Simulation summary

| Compound | Space group | Functional | Result |
|---|---|---|---|
| CHf$_{4}$N$_{4}$Ti | R3m, rhombohedral | DFT (PBEsol) | volume of the conventional unit cell (hexagonal axes, Z = 3) 333.9 Å³ |
| CsMgSbBr6 | P312 | DFT (PBEsol) | unit cell volume (9 atoms) 348.3 Å³; volume per atom 38.70 Å³ |